Hf-Nb-Zn compound HfNbZn6 in P4/mmm, tetragonal | r2SCAN meta-GGA | interband ε2 (3 eV): 13 | interband ε2 (5 eV): 14
lithium barium scandium sulfide (LiBaScS3) in Cmcm, orthorhombic | r2SCAN meta-GGA | energy above hull: 3 meV/atom | cohesive energy: 4.91 eV/atom | density: 3.63 g/cm³
neptunium niobium oxide (NpNbO4) in C2/c, monoclinic | r2SCAN+U | energy above hull: 0.0 meV/atom | density: 8.09 g/cm³
Na1 S7 Si1 Y3 in P63, hexagonal, T/K = 300 | r2SCAN meta-GGA | lattice thermal conductivity within one 100 nm grain (a): 1.4 W/(m K) | lattice thermal conductivity within one 100 nm grain (b): 1.4 W/(m K) | lattice thermal conductivity within one 100 nm grain (c): 1.9 W/(m K)
lanthanum palladium aluminum germanide (LaPdAl2Ge) in I4mm, tetragonal | r2SCAN meta-GGA | shear modulus: 53.6 GPa | Young's modulus: 135 GPa | Poisson ratio: 0.26 | density: 6.18 g/cm³ | hydrostatic bulk modulus: 95.0 GPa | universal anisotropy index: 0.12
ammonium aluminium borohydride in Fddd, orthorhombic | r2SCAN+rVV10 | bulk over shear modulus: 2.55 | longitudinal sound speed: 4.73 km/s | transverse sound speed: 2.40 km/s | mean sound speed: 2.69 km/s | Debye temperature: 395 K | minimum lattice thermal conductivity: 1.3 W/(m K)
ruthenium palladium nickel germanide (RuPd2NiGe2) in P-4m2, tetragonal | r2SCAN meta-GGA | resistivity from phonons at 300 K (in the basal plane): 64.38 μΩ cm | resistivity from phonons at 300 K (along c): 85.23 μΩ cm | electron-phonon coupling constant λ: 0.937 | electrons' mean free path at 300 K: 2.106 nm
LiCe3S6 in Cmc21 | r2SCAN meta-GGA | energy above hull: 26 meV/atom | cohesive energy: 5.18 eV/atom | density: 4.32 g/cm³
barium chromium oxide (BaCr2O4) in Pmmn, orthorhombic | r2SCAN+U | mean electron mass: 0.92 electron masses
C12H12Cu2N8 in P21/c | r2SCAN+rVV10 | electrons per atom (filled shells, Cu 3d): 9.6 | band centre from the valence band top (filled shells, Cu 3d): -0.82 eV | electrons per atom (filled shells, C 2p): 2.4 | band centre from the valence band top (filled shells, C 2p): -5.72 eV | electrons per atom (filled shells, N 2p): 3.5 | band centre from the valence band top (filled shells, N 2p): -4.90 eV
Au2Ni2AsP in P4mm | DFT (PBEsol) (remark: doubtful: the cell is unstable against strain in DFT) | elastic constant C11: 171.7 GPa | elastic constant C12: 121.5 GPa | elastic constant C13: 133.8 GPa | elastic constant C33: 255.7 GPa | elastic constant C44: -42.09 GPa
PbGe2Br6 in C2/m, sheet, 3 layers | HISS | surface electron affinity: 4.04 eV
Bi6 Ge1 Te10 in R-3m, rhombohedral | HSE06+SOC | undoped Seebeck coefficient (a, 300 K): -35 μV/K | undoped Seebeck coefficient (a, 600 K): -14 μV/K | undoped Seebeck coefficient (a, 900 K): -26 μV/K
Mg7 Ni1 O16 Si4 in P-1, triclinic | r2SCAN+U | gap slope with pressure: 13.3 meV/GPa | calculated gap slope with log volume: -1.76 eV | calculated least direct gap slope with log volume: -2.72 eV | log moment slope with log volume: -0.01 | hydrostatic bulk modulus: 132 GPa
lithium magnesium nickel hydride (Li2MgNi3H9) in P-3m1, trigonal | DFT (PBEsol) | density of states within about 0.4 eV of the Fermi level: 0.134 states/eV per atom
titanium orthosilicate in F-43m, cubic, (1 1 0)-oriented surface, outermost layer O, subsurface TiSiO2, from the bulk band edges | r2SCAN meta-GGA | surface electron affinity: 4.74 eV
Mg-Ni-Pd compound Mg4Ni3Pd in R-3m, rhombohedral | r2SCAN meta-GGA | states at the Fermi level: 0.31 per eV per atom
holmium gold antimonide (Ho3Au3Sb4) in I-43d, cubic, T/K = 600 | r2SCAN meta-GGA | lattice thermal conductivity: 0.67 W/(m K) | isotopically pure lattice thermal conductivity: 0.68 W/(m K) | lattice thermal conductivity in 100 nm grains: 0.53 W/(m K) | lattice thermal diffusivity: 0.39 mm²/s | isochoric heat capacity: 1.72 MJ/(m³ K) | heat capacity weighted anharmonic linewidth percent of frequency: 3.7
PbFCl-type praseodymium oxychloride in P4/nmm, tetragonal, p-type carriers | HSE06 hybrid DFT | Seebeck coefficient at 900 K (doping 1e+18 per cm³): 870 μV/K | Seebeck coefficient at 900 K (doping 1e+19 per cm³): 671 μV/K | Seebeck coefficient at 900 K (doping 1e+20 per cm³): 473 μV/K | Seebeck coefficient at 900 K (doping 1e+21 per cm³): 275 μV/K
strontium rhodium germanide (Sr2RhGe2) in C2/m, monoclinic | r2SCAN meta-GGA | absorption of a small sphere in water (400 to 700 nm): 20 μm²/μm³ | absorption of a small sphere in water (700 to 1350 nm): 6.8 μm²/μm³
scandium nickel sulfide (Sc7Ni2S2) in Imm2, orthorhombic | r2SCAN meta-GGA (remark: the magnetic order is undecided) | net moment: 0.05 μB per atom
barium manganese platinum oxide (BaMnPtO6) in P312, trigonal | r2SCAN+rVV10 | net moment: 0.11 μB per atom
rubidium samarium terbium telluride (Rb3Sm2TbTe6) in C2/m, monoclinic | r2SCAN+rVV10 | electron density of states mass: 1.3 m_e | effective density of conduction states at 300 K: 3.8e+19 per cm³ | distance to the next conduction band: 0.22 eV | hole mass: 0.53 m_e | hole density of states mass: 1.0 m_e | effective density of valence states at 300 K: 2.7e+19 per cm³
Th-Pt compound ThPt2 in I4/mmm, tetragonal | r2SCAN meta-GGA | plasma frequency: 5.13 eV | rms Fermi velocity: 8.44 ×10⁵ m/s | resistivity times mean free path: 16.0 ×10⁻¹⁶ Ω m² | lowest plasma frequency: 4.14 eV | highest plasma frequency: 5.56 eV | resistivity times mean free path along best axis: 13.8 ×10⁻¹⁶ Ω m²
β-lithium orthotantalate in C2/c, monoclinic, interstitial H | DD-RSH-CAM | transition level above valence band (+1/-1): 5.87 eV | transition level below conduction band (+1/-1): 2.07 eV
rubidium zinc nickel fluoride (Rb2ZnNiF6) in Fm-3m, cubic | HSE06 hybrid DFT | calculated band gap: 6.04 eV
Ag2 Si1 Te3 in Cmc21, orthorhombic, n-type carriers | r2SCAN+SOC (remark: The undoped crystal's own electrons and holes change the coefficient by 10 μV/K or more up to 10¹⁹ per cm³ at 900 K, and the second set's often at heavier doping and lower temperature too. Those values hang on the gap, and on giving electrons and holes the same relaxation time. r2SCAN usually makes a gap too narrow. HSE06 gives these bands a gap of 1.12 eV) | Seebeck coefficient at 600 K (doping 1e+18 per cm³): -604 μV/K | Seebeck coefficient at 600 K (doping 1e+19 per cm³): -412 μV/K | Seebeck coefficient at 600 K (doping 1e+20 per cm³): -236 μV/K | Seebeck coefficient at 600 K (doping 1e+21 per cm³): -90 μV/K
Fe-Co compound FeCo6 in R-3, rhombohedral | r2SCAN meta-GGA | bulk modulus: 209 GPa
Ba-Al compound Ba3Al5 in P63/mmc, hexagonal, Ge substitutional on Al (3-fold site), 1/20 substitution | HSE06 hybrid DFT | density of states within about 0.4 eV of the Fermi level: 0.330 states/eV per atom
Cu1 Ge2 P3 in Cc, monoclinic, T/K = 300 | r2SCAN meta-GGA | lattice thermal conductivity: 38 W/(m K) | isotopically pure lattice thermal conductivity: 41 W/(m K) | lattice thermal conductivity in 100 nm grains: 12 W/(m K) | lattice thermal diffusivity: 20 mm²/s | isochoric heat capacity: 1.90 MJ/(m³ K) | heat capacity weighted anharmonic linewidth percent of frequency: 0.69 [experiment: Cu1 Ge2 P3 (phase not stated): thermal conductivity 3.76 W/(m K) (300 K)]
ordered Cs0.5Na0.5AuF4 in Imm2, orthorhombic | DFT-LDA (remark: doubtful: it includes the strain energy of another functional's geometry) | energy of formation: -1.83 eV per atom
CsK2Ho(PO4)2 in P-3m1, electrons | r2SCAN+SOC | Seebeck coefficient at 600 K (doping 1e+18 per cm³): -494 μV/K | Seebeck coefficient at 600 K (doping 1e+19 per cm³): -299 μV/K | Seebeck coefficient at 600 K (doping 1e+20 per cm³): -133 μV/K | Seebeck coefficient at 600 K (doping 1e+21 per cm³): -49 μV/K